Calculated properties

Calculations on Fe₃H₆O₁₄RbSe₂ (space group R-3m) with HSE06 yield a size of the largest magnetic moment inside any iron atomic sphere of 4.09 μB.
Calculations on Cs2U3MoO12 (space group R-3m) with HSE06 yield a size of the largest magnetic moment inside any molybdenum atomic sphere of 1.00 μB.
Calculations on Br₈Co₂Cs₃Li (space group P-3m1) with HSE06 yield a size of the largest magnetic moment inside any cobalt atomic sphere of 2.60 μB.
Calculations on Cl₅HgMnRb (space group C2/c) with HSE06 yield a size of the largest magnetic moment inside any manganese atomic sphere of 4.33 μB.
Calculations on CaCoO₅Po (space group C2/c) with HSE06 yield a size of the largest magnetic moment inside any cobalt atomic sphere of 2.46 μB.
With HSE06, we obtain for Cr₃Mn₅O₁₆ (space group Cm) a size of the largest magnetic moment inside any manganese atomic sphere of 2.73 μB, a size of the largest magnetic moment inside any chromium atomic sphere of 1.74 μB and a size of the largest magnetic moment inside any oxygen atomic sphere of 0.12 μB.
With HSE06, we obtain for RbUMoO6 (space group Imma) a size of the largest magnetic moment inside any molybdenum atomic sphere of 0.49 μB and a size of the largest magnetic moment inside any uranium atomic sphere of 0.12 μB.
Calculations on Cu₃F₆Na (space group Cmmm) with HSE06 yield a size of the largest magnetic moment inside any copper atomic sphere of 0.62 μB.
Calculations on BaCoEu₂O₅ (space group Immm) with HSE06 yield a size of the largest magnetic moment inside any europium atomic sphere of 5.91 μB and a size of the largest magnetic moment inside any cobalt atomic sphere of 2.50 μB.
Calculations on Ag₃FeO₈Pd₃ (space group C2/m) with HSE06 yield a size of the largest magnetic moment inside any iron atomic sphere of 4.01 μB, a size of the largest magnetic moment inside any palladium atomic sphere of 0.57 μB and a size of the largest magnetic moment inside any oxygen atomic sphere of 0.20 μB.
Calculations on AgF₆FeZn (space group P-31c) with HSE06 yield a size of the largest magnetic moment inside any iron atomic sphere of 4.12 μB.
With HSE06, we obtain for FeLi₄O₆Pb (space group C2) a size of the largest magnetic moment inside any iron atomic sphere of 3.33 μB.